Computed values

When Ti3GeO8 (C222) is calculated with DFT (r2SCAN), the cell volume (Z = 2) is 268.3 Å³. When CdGeSb2Br4 (P3m1) is calculated with HSE06+D3, the cell volume is 236.8 Å³ and the number of formula units Z is 1. When Pd3Ag2Cu2 (C2/m) is calculated with PET-OMat-S (machine-learned potential), the cell volume (14 atoms) is 210.6 Å³. We ran DFT (r2SCAN) on Co2WAl (P4/mmm) and found that its cell volume (Z = 1) is 48.01 Å³. We ran DFT-PBEsol on CrCo5 intermetallic (Amm2) (remark: doubtful) and found that its cell volume is 123.3 Å³, its number of formula units Z is 2 and its volume per atom is 10.28 Å³. We ran DFT (r2SCAN) on BaTiV2O8 (P-3m1) and found that its cell volume is 186.8 Å³ and its number of atoms in the cell is 12. When LaNbO4 (Cmc21) is calculated with DFT (r2SCAN), the cell volume is 328.4 Å³ and the number of atoms in the cell is 24. We ran DFT-PBEsol on magnesium silicon arsenide (Pna21) and found that its cell volume (16 atoms) is 375.8 Å³ and its volume per atom is 23.49 Å³. When AuSi2 (gold silicide) (Pbca) is calculated with rev-vdW-DF2, the cell volume is 214.1 Å³ and the number of atoms in the cell is 12. When Ti4MoCo intermetallic (Cmmm) is calculated with hybrid DFT (HSE06), the cell volume (Z = 2) is 181.1 Å³ and the volume per atom is 15.09 Å³. We ran DFT-PBEsol on ScSn intermetallic (Cmcm) and found that its cell volume (Z = 4) is 184.2 Å³. We ran PET-OMat-S (machine-learned potential) on δ-Al3Pd2 and found that its cell volume is 81.31 Å³ and its number of formula units Z is 1. When Pb4S3Se (R-3m) is calculated with PET-MAD-S 1.6 (machine-learned potential), the cell volume (hexagonal axes, 24 atoms) is 658.6 Å³. We ran DFT-PBEsol on Rb3B2Ta3O12 (P-62m) and found that its cell volume (Z = 1) is 267.9 Å³. We ran DFT (r2SCAN) on PtCu2Au3 intermetallic (C2/m) and found that its cell volume (Z = 4) is 366.0 Å³. We ran DFT-PBEsol on Gd2SiWO8 (I-4) and found that its cell volume (Z = 2) is 284.7 Å³. When Ag3SiP7 (P21/m) is calculated with DFT-PBEsol, the cell volume is 399.7 Å³, the number of formula units Z is 2 and the volume per atom is 18.17 Å³. When galena (lead sulfide) (Fm-3m) is calculated with DFT (r2SCAN), the cell volume (8 atoms) is 213.3 Å³. When CrLi4SbO6 (C2) is calculated with r²SCAN+U, the cell volume is 219.6 Å³, the number of atoms in the cell is 24 and the volume per atom is 9.150 Å³. When cadmium tetraphosphide (P21/c) is calculated with vdW-DF3-opt2, the cell volume is 205.2 Å³ and the number of atoms in the cell is 10. When Li2AgSn (Fm-3m) is calculated with rev-vdW-DF2, the cell volume (16 atoms) is 281.6 Å³. We ran MEAM (force field) on TiNi4 intermetallic (I4/m) and found that its cell volume is 118.1 Å³, its number of atoms in the cell is 10 and its volume per atom is 11.81 Å³. We ran DFT (r2SCAN) on NbAu4 intermetallic (I4/m) and found that its cell volume (10 atoms) is 174.0 Å³ and its volume per atom is 17.40 Å³. We ran DFT (r2SCAN) on Ni3TeO6-type WFeMn2O6 and found that its cell volume (hexagonal axes, 30 atoms) is 330.3 Å³.